compound; symmetry; system; theory; remark; result
Ca3ZrSi2O9; P21/c; Ho on Ca's site, site 4e at 0.12 0.17 0.09; r2SCAN with HSE06 band edges; further charges may be stable; spectral width of the emission at T = 300 K (h⁺ capture, initial q = 0) 0.73 eV
Ti2HfCaO7; P-1; titanium vacancy defect, 2i position, fractional coordinates 0.08, 0.48, 0.25; r2SCAN with HSE06 band edges; -; PL FWHM (300 K, electron capture, initial charge 0) 0.71 eV